r2SCAN+rVV10 predicts that C4H4O2N2 (P-1) has a m*_DOS (electrons) of 4.4 mₑ, a conduction band effective density of states Nc at room temperature of 2.3e+20 cm^-3, a gap to the next-higher conduction band of 0.44 eV, an effective mass of holes of 7.5 mₑ, a hole DOS mass mdh of 12 mₑ and an effective valence band density of states (300 K) of 9.8e+20 cm^-3. Boltzmann equation in the hybrid HSE06 predicts that Y2O2Te (C2/c) (temperature: 300) has an orientationally averaged κph at room temperature from the BTE with HSE06 force constants of 5.14 W/m·K, a HSE06 lattice thermal conductivity along the least conductive direction at room temperature of 2.51 W/m·K, a ratio of the largest to the smallest principal lattice thermal conductivity at room temperature calculated with the HSE06 hybrid functional of 2.7, a mean fractional phonon linewidth ⟨Γ/ω⟩ at room temperature from HSE06 of 1.8 % and a relative coherence contribution to the lattice thermal conductivity at room temperature (BTE, HSE06) of 4.50 %. r2SCAN gives ZnBe13S15 (P3m1) a D_calc of 2.56 g/cm^3, an energy above the convex hull of competing phases of 64 meV atom⁻¹ and an energy of cohesion of 4.38 eV/atom. r2SCAN+rVV10 predicts that Ag2TeI8 (C2/m) has an E_f of -0.1 eV/atom. r2SCAN predicts that ordered Ga0.4Al0.6 (R-3m) has an ε2^inter(3 eV) of 5.1 and an ε2^inter(5 eV) of 1.1. r2SCAN shifted to the HSE06 gap gives BaCr2H6 (Cmmm) a refractive index extrapolated to infinite wavelength of 2.64, a high-frequency relative permittivity of 6.99, a refractive index at 589 nm of 2.80, a long-wavelength birefringence of 0.483, an optical anisotropy Δn (589 nm) of 1.049 and a photon energy at which the direct absorption coefficient reaches 1 μm⁻¹ of 1.37 eV. r2SCAN+U predicts that Sr3LaMnCrO8 (Amm2) (calculated at 300 K) has a κ_lat (a axis) of 6.3 W/m·K, a κ_lat (b axis) of 6.3 W/m·K and a κph ∥ c of 5.2 W/m·K. r2SCAN+rVV10 predicts that glassy SiO2–Na2O–Al2O3 (83 mol% SiO2, 11.1 mol% Na2O, 5.8 mol% Al2O3) (remark: a learned potential made the glass; the cells have voids) has an optical relative permittivity ε_opt of 2.18 and a total static dielectric constant of 4.97. MACE-MPA-0 (machine-learned potential) predicts that MnGa (P2_13) (at p = 5 GPa) has a volume of 14 A^3/atom. r2SCAN+U+rVV10 gives FeSnSe2O6 (P-1) a calculated band gap of 0.3 eV. r2SCAN predicts that Mg2ZrPd8 (C2/m) has a DOS(EF) of 0.51 per eV per atom. HSE12s gives BaFe4O7 (P6_3/m) (remark: not the ground state) a largest local spin magnetic moment μ_spin of 4.306 Bohr magnetons. r2SCAN+rVV10 gives monolayer ZrSe3 on Mg(0001) (remark: the sheet didn't stay whole) an unrelaxed work of adhesion of 1.283 J/m², a height of the monolayer above the substrate surface of 2.513 Å, a WF of the contact of 3.856 eV and a vacuum level with the sheet relative to that without it of 1.031 eV. HSE06 + SOC predicts that n-type conduction in Ag2GaAlO4 (P-3m1) has a (PF/τ)_max (300 K) of 3.1 ×10¹⁰ W/(m K² s), a (PF/τ)_max (600 K) of 8.5 ×10¹⁰ W/(m K² s) and a (PF/τ)_max (900 K) of 15 ×10¹⁰ W/(m K² s). r2SCAN predicts that the (100) surface of PtPd3Ni4 (I4/mmm) (5.7 Å film) has an E_surf of 2.0 J/m². r2SCAN + SOC gives p-type conduction in BaCaSiS4 (P2_1/m) a thermoelectric power at 600 K and a carrier density of 1e+18 cm⁻³ of 679 μV K⁻¹, a thermoelectric power at 600 K and a carrier density of 1e+19 cm⁻³ of 481 μV K⁻¹, a thermoelectric power at 600 K and a carrier density of 1e+20 cm⁻³ of 286 μV K⁻¹ and a thermoelectric power at 600 K and a carrier density of 1e+21 cm⁻³ of 112 μV K⁻¹. HSE06+D3(BJ) predicts that Sb_S (next to 3 Nb) in NbPtS4 (P-3m1) (sublattice concentration 1/16) has an electronic density of states near the Fermi level (within about 0.4 eV) of 0.269 states/eV per atom. r2SCAN predicts that Y2Sc3Pd4Si6 (Immm) has an average Bader charge of Y of 1.67 e, an average Bader charge of Sc of 1.59 e, an average Bader charge of Pd of -1.01 e and an average Bader charge of Si of -0.68 e. r2SCAN + SOC gives n-type conduction in SrAg2SnSe4 (I222) (remark: The undoped crystal's own electrons and holes change the coefficient by 10 μV/K or more up to 10¹⁹ per cm³ at 600 K and up to 10¹⁹ at 900 K, and the second set's often at heavier doping and lower temperature too. Those values hang on the gap, and on giving electrons and holes the same relaxation time. r2SCAN usually makes a gap too narrow. HSE06 gives these bands a gap of 0.62 eV) a thermoelectric power at 600 K and a carrier density of 1e+18 cm⁻³ of -89 μV K⁻¹, a thermoelectric power at 600 K and a carrier density of 1e+19 cm⁻³ of -214 μV K⁻¹, a thermoelectric power at 600 K and a carrier density of 1e+20 cm⁻³ of -104 μV K⁻¹ and a thermoelectric power at 600 K and a carrier density of 1e+21 cm⁻³ of -82 μV K⁻¹. HSE06 + SOC predicts that p-type conduction in Ba2SrIn2As4 (C2/m) has a thermoelectric power at 600 K and a carrier density of 1e+18 cm⁻³ of 580 μV K⁻¹, a thermoelectric power at 600 K and a carrier density of 1e+19 cm⁻³ of 390 μV K⁻¹, a thermoelectric power at 600 K and a carrier density of 1e+20 cm⁻³ of 201 μV K⁻¹ and a thermoelectric power at 600 K and a carrier density of 1e+21 cm⁻³ of 72 μV K⁻¹. r2SCAN with HSE06 band edges gives V_Co in calcium-ferrite-type CaCo2O4 (Wyckoff position 4c at (0.06, 0.25, 0.39)) a number of unpaired electrons per defect of charge 0 of 3, a number of unpaired electrons per defect of charge -1 of 2, a number of unpaired electrons per defect of charge -2 of 1 and a number of unpaired electrons per defect of charge -3 of 0.00. r2SCAN predicts that CaYPt2 (P4/mmm) has a DOS(EF) of 0.40 per eV per atom. r2SCAN+rVV10 gives amorphous Si69B31 oxide (remark: a learned potential made the glass) an optical relative permittivity ε_opt of 2.15 and a total static dielectric constant of 3.66. r2SCAN shifted to the HSE06 gap predicts that SnNb2O6 (R3) has a refractive index extrapolated to infinite wavelength of 2.29, a high-frequency relative permittivity of 5.23, a refractive index at 589 nm of 2.38, a long-wavelength birefringence of 0.055, an optical anisotropy Δn (589 nm) of 0.055 and a Vd of 18.